DFT results

When PtIn16Ga15Sb32 (I-4m2, #119) is calculated with r²SCAN+rVV10, the magnetic moment is 0.00 μB per formula unit.
When Sr3Zn2Sb4 (C2/m, #12) is calculated with r2SCAN, the magnetic moment is 0.00 μB/formula unit.
When SrAg3F6 (Cmmm, #65) is calculated with r2SCAN, the total magnetic moment is 0.00 μB/formula unit.
When OsAsTe (P2_12_12, #18) is calculated with r2SCAN, the net moment is 0.00 μB per formula unit.
We ran PBE on LaCd2 (P6/mmm, #191) and found that its net magnetic moment is 0.00 μB per formula unit.
We ran r²SCAN+rVV10 on In17NbSe27 (P1) and found that its magnetic moment is 0.00 μB/formula unit.
We ran PBE on LuLa6Ni3 (P6_3mc, #186) and found that its total spin moment is 0.00 μB/formula unit.
We ran HSE06 on Rb2PtI4 (P4/mmm, #123) and found that its magnetic moment per formula unit is 0.00 μB.
When Ba3Fe4As4 (Pmmm, #47) is calculated with PBE (remark: another spin order may be lower), the magnetic moment is 10.68 μB/formula unit.
We ran PBE on ErScPt2 (Fm-3m, #225) (remark: 4f moments left out) and found that its magnetic moment is 0.00 μB per formula unit.
When Ti3Co3Ge2Si (P-62m, #189) is calculated with LAK (remark: another spin order may be lower), the total magnetic moment is 3.11 μB/formula unit.
When Cd3InGa2As3S3 (Pmm2, #25) is calculated with r2SCAN, the total magnetic moment is 0.00 μB/formula unit.
We ran r²SCAN+rVV10 on Hg2Cd2TeSe3 (C2, #5) and found that its total spin moment is 0.00 μB/formula unit.
When trirutile CoSb2O6 is calculated with revPBE+D3 (remark: D3 may have made this false; in its own antiferromagnetic order), the total spin moment per formula unit is 0.00 μB.
We ran r²SCAN+U+rVV10 on K2TlCu2Cl6 (C2/m) and found that its magnetic moment is 1.00 μB per formula unit.
When CoNi8In5 (Amm2, #38) is calculated with r2SCAN (remark: the magnetic order is undecided), the magnetic moment is 0.00 μB per formula unit.
We ran r2SCAN on Sc6NbTe2 (P-62m) and found that its net moment is 0.00 μB per formula unit.
We ran r²SCAN+rVV10 on HoPS4 (I41/acd) (remark: 4f moments left out) and found that its total spin moment is 0.00 μB per formula unit.
When Mo3Mn3Si2 (R32, #155) is calculated with r2SCAN, the net magnetic moment is 0.00 μB per formula unit.
When BiGa4AsTe4 (P3m1, #156) is calculated with r²SCAN+D4, the net moment is 0.00 μB per formula unit.
When MnFePt6 (P4/mmm, #123) is calculated with PBEsol, the magnetic moment is 8.52 μB/formula unit.
We ran HSE06 on antifluorite Mg2Ge (Fm-3m) and found that its net moment per formula unit is 0.00 μB.
When TiW3P4 (P-6m2, #187) is calculated with r2SCAN, the total magnetic moment per formula unit is 0.00 μB.
We ran PBE on K2VSe3 (Cmc2_1, #36) and found that its net magnetic moment is 1.00 μB per formula unit.
When Y2Nb2O7 (Fd-3m, #227) is calculated with r2SCAN, the total magnetic moment is 0.00 μB per formula unit.
We ran r²SCAN+rVV10 on Cs4Tc6Se13 (C2/c, #15) and found that its magnetic moment per formula unit is 0.00 μB.
We ran r²SCAN+rVV10 on NaGaTe2 (I4/mcm, #140) and found that its magnetic moment is 0.00 μB/formula unit.
We ran r2SCAN on Y3Rh2Ge (Cmcm, #63) and found that its magnetic moment per formula unit is 0.00 μB.
When Ni9InSn2 (P4/mmm, #123) is calculated with LDA, the net magnetic moment is 0.00 μB per formula unit.
We ran r2SCAN on Sr2Be2RuO7 (P-421m) and found that its net magnetic moment is 0.00 μB/formula unit.
When ThScAl (I4/mmm) is calculated with r2SCAN, the total magnetic moment is 0.00 μB per formula unit.
When SbAs (R-3m, #166) is calculated with r²SCAN+rVV10, the total spin moment per formula unit is 0.00 μB.